Compound & Space group & Theory & Result \\
\hline
LaMgNi2 & Pnma & r2SCAN & cell volume (Z = 4) 311.7 Å³; volume per atom 19.48 Å³ \\
TaTi5C4 & P3m1 & PBEsol & volume of the unit cell 121.4 Å³; number of formula units Z 1; volume per atom 12.14 Å³ \\